First-principles data

| Crystal | Space group | Case | Method | Remark | Formation enthalpy [eV atom⁻¹] | measured |
|---|---|---|---|---|---|---|
| trigonal InN | P3m1, no. 156 | - | r2SCAN meta-GGA | - | 0.07 | InN (P63mc): formation enthalpy = -4.8 kcal/mol (298 K) |
| monoclinic TiBO₃ | C2/c, no. 15 | - | r2SCAN+U | - | -2.96 | - |
| hexagonal HfWC₂ | P6₃/mmc, no. 194 | - | r2SCAN meta-GGA | - | -0.62 | - |
| MnSiN2 | Pca21 | - | r2SCAN meta-GGA | - | -1.04 | - |
| monoclinic Ba₂SmMgN₃ | Pc, no. 7 | - | r2SCAN meta-GGA | - | -0.92 | - |
| monoclinic C₁₀H₁₈CuN₂O₈ | P2₁/c, no. 14 | - | r2SCAN+rVV10 | - | -0.49 | - |
| orthorhombic K₃Mg₂Br₇ | Cmmm, no. 65 | - | r2SCAN+rVV10 | - | -1.79 | - |
| rhombohedral CuAu₂TiSe₄ | R3̄m, no. 166 | - | r2SCAN+rVV10 | - | -0.34 | - |
| orthorhombic SrCa(CO₃)₂ | Pmc2₁, no. 26 | - | r2SCAN+rVV10 | - | -2.49 | - |
| monoclinic Fe₄Ta₂O₉ | Cc, no. 9 | - | r2SCAN+U | - | -2.29 | - |
| Nb2B | I4/m | - | r2SCAN meta-GGA | - | -0.53 | - |
| tetragonal Y₂PdPt₄Si₃ | P4̄m2, no. 115 | - | r2SCAN meta-GGA | - | -1.05 | - |
| trigonal Al₆AsSb₅ | P3m1, no. 156 | - | PET-OMAD-S (machine-learned potential) | - | -0.15 | - |
| tetragonal Cs₄PtAu₂ | I4̄2d, no. 122 | - | r2SCAN meta-GGA | - | -0.25 | - |
| zinc blende CuF | - | - | r2SCAN+D3 | - | -0.88 | - |
| cubic UNi₂In | Fm3̄m, no. 225 | - | MS0 | - | 0.03 | - |
| orthorhombic Au₃AgIn₃Bi₂ | C222₁, no. 20 | - | HSE06 hybrid DFT | - | -0.10 | - |
| cubic GeV₂O₄ | Fd3̄m, no. 227 | - | r2SCAN meta-GGA | - | -2.14 | - |
| rhombohedral MgY₄Zn₂Al | R3̄m, no. 166 | - | DFT-LDA | doubtful: it includes the strain energy of another functional's geometry | -0.28 | - |
| LaNiAlN | P4/nmm | - | r2SCAN meta-GGA | - | -1.00 | - |
| tetragonal Li₂RaGeSe₄ | I4̄2m, no. 121 | - | MS0 | - | -1.24 | - |
| monoclinic Pd₂SnRuTe₆ | P2/m, no. 10 | - | r2SCAN+rVV10 | - | -0.34 | - |
| triclinic LiMnBr₄ | P1̄, no. 2 | - | r2SCAN+U+rVV10 | - | -1.17 | - |
| monoclinic Na₂PdBr₆ | P2₁/c, no. 14 | - | r2SCAN+rVV10 | - | -0.97 | - |
| orthorhombic Nb₂CoB₂ | Immm, no. 71 | - | r2SCAN meta-GGA | - | -0.64 | - |
| Ta3VN4 | P-6m2 | - | DFT (PBEsol) | - | -1.30 | - |
| cubic ScRhNiCd | F4̄3m, no. 216 | - | r2SCAN+rVV10 | - | -0.48 | - |
| Ba2LaAlTe5 | Cmc21 | - | r2SCAN+rVV10 | - | -1.63 | - |
| orthorhombic ordered TaAs₀.₅P₀.₅ | Pmm2, no. 25 | 4 + 4 superlattice | DFT (PBEsol) | - | -0.79 | - |
| monoclinic CuMnAu₂O₆ | C2/c, no. 15 | - | r2SCAN+U | - | -0.70 | - |
| tetragonal RhCdAuZn₃ | I4/mmm, no. 139 | - | rev-vdW-DF2 | doubtful: it includes the strain energy of another functional's geometry | -0.20 | - |
| beta1-Cu₃Al | Fm3̄m, no. 225 | - | r2SCAN meta-GGA | - | -0.18 | Cu3Al (phase not stated): formation enthalpy = -16.8 kcal/mol (298 K) |